Calculated properties

Crystal, Symmetry, Theory, Result
fluorite-type Ga2Pt, -, PET-OMat-S (machine-learned potential), cell volume 218.2 Å³; number of formula units Z 4
CoFeSe2, P-4m2, r²SCAN+rVV10, volume of the unit cell 81.00 Å³; number of formula units Z 1; volume per atom 20.25 Å³
C5Pb2Zr6, P-3m1, r2SCAN meta-GGA, unit cell volume 210.9 Å³; number of atoms in the cell 13; volume per atom 16.22 Å³
B2GaLuO6, R-3, PET-OMAD-S (machine-learned potential), volume of the unit cell (hexagonal axes) 300.4 Å³; number of atoms in the cell 30
NbO5Ti2, P4/mmm, r²SCAN+U, unit-cell volume (8 atoms) 103.8 Å³
CuMg2, Fddd, r2SCAN meta-GGA, volume of the unit cell 851.5 Å³; number of atoms in the cell 48
hafnium germanate, Cmmm, CHGNet 0.3.0+D3(BJ) (machine-learned potential), unit-cell volume (12 atoms) 132.7 Å³
GeSi3, R3m, GFN1-xTB (tight binding), "unit cell volume (hexagonal axes, 12 atoms) 270.4 Å³"
Co3O8Rb8, C2/m, r2SCAN meta-GGA, volume of the conventional unit cell 892.6 Å³; number of atoms in the cell 38
KLaSe6Sn2, P4/mmm, DFT (PBEsol), volume of the conventional unit cell 286.8 Å³; number of atoms in the cell 10
Ag2Al2S3Se, C2, HSE06 hybrid DFT, unit cell volume 354.0 Å³; number of formula units Z 2; volume per atom 22.13 Å³
Si2TaTi, Pmc21, DFT (PBEsol), unit cell volume (Z = 2) 117.8 Å³